Formula, Space group, System, Theory, Surface IP [eV]
AlAs4B3, R3m, "(11-20) surface plane, slab thickness = 8.7 Å", r2SCAN meta-GGA, 5.2
Na2CrO4·4H2O, P21/c, "(011) surface plane, terminated by H over H and Na2O3, from the bulk band edges", HSE06 hybrid DFT, 7.8
SSnSr3, Pnma, (100) surface plane, r2SCAN+rVV10, 2.1
BaMg2O7Ti2, Imm2, "(010) surface plane, terminated by half a layer of BaO over TiO2, from the bulk band edges", r2SCAN meta-GGA, 4.6